DFT results

formula & symmetry & case & functional & median mean free path of heat-carrying phonons [nm] & median velocity of the phonons responsible for heat conduction [km/s] & thermal-conductivity-weighted median phonon lifetime [ps] \\
\hline
Bi$_{2}$MoO$_{6}$ & Pca2$_{1}$ & at 300 K & DFT-r2SCAN & 3.8 & 2.0 & 3.1 \\
NbS$_{4}$ & C2/c & at 600 K & r2SCAN+rVV10 & 16 & 3.1 & 5.0 \\
α-alumina & - & at 300 K & DFT-r2SCAN & 49 & 6.1 & 6.7 \\
Sr$_{3}$Pt$_{2}$O$_{6}$ & C2/c & at 300 K & DFT-r2SCAN & 29 & 2.4 & 11 \\